Within r2SCAN+rVV10, an I4/mmm Ba<sub>2</sub>SnO<sub>4</sub> (001)/Fd-3m Si (100) junction is found to have a shortest distance across of 1.65 Å and an interface dipole of -3.24 eV.
an I-4 Ni<sub>3</sub>P (110)/Pm-3m BaZrO<sub>3</sub> (100) junction was studied in r2SCAN+rVV10, where its shortest distance across equals 2.03 Å and its interface dipole equals 1.66 eV.
a P2<sub>1</sub>3 CoSi (100)/P4<sub>2</sub>/mmc PtS (101) junction was studied in r2SCAN+rVV10, where its shortest distance across equals 2.09 Å and its interface dipole equals -0.63 eV.
Within r2SCAN+rVV10, a P6<sub>2</sub>22 NbGe<sub>2</sub> (0001)/P-3c1 Mg<sub>4</sub>Ta<sub>2</sub>O<sub>9</sub> (0001) junction is found to have a shortest distance across of 2.23 Å and an interface dipole of 1.96 eV.
Within r2SCAN+rVV10, P41212 Ti5Si4(001) on P21/c ZrO2(11-1) is found to have a shortest distance across of 1.85 Å and an interface dipole of -0.104 eV.
a P6/mmm TaB<sub>2</sub> (10-11)/P2<sub>1</sub>/m TiS<sub>3</sub> (001) junction was studied in r2SCAN+rVV10, where its shortest distance across equals 1.84 Å and its interface dipole equals -0.34 eV.
an I4<sub>1</sub>md NbP (001)/P6/mmm NbAu<sub>2</sub> (10-11) junction was studied in r2SCAN+rVV10, where its shortest distance across equals 2.65 Å.
Fm-3m Al(100) on Fd-3m C(100) was studied in r2SCAN+rVV10, where its shortest distance across equals 1.96 Å.
a Fm-3m Ir (110)/Pnma La<sub>2</sub>TiO<sub>5</sub> (001) junction was studied in r2SCAN+rVV10, where its shortest distance across equals 2.00 Å and its interface dipole equals 2.11 eV.
Within r2SCAN+rVV10, a Fm-3m Al (110)/Pnma BaCu<sub>2</sub>S<sub>2</sub> (101) junction is found to have a shortest distance across of 2.35 Å and an interface dipole of 0.231 eV.
Within r2SCAN+rVV10, a Pm-3m LaPd<sub>3</sub> (110)/P-62m SrP (10-10) junction is found to have a shortest distance across of 2.30 Å and an interface dipole of 1.46 eV.
a Cmcm YSi (010)/P2<sub>1</sub>/c Ba<sub>2</sub>Bi<sub>2</sub>O<sub>5</sub> (10-1) junction was studied in r2SCAN+rVV10, where its shortest distance across equals 2.07 Å and its interface dipole equals 0.76 eV.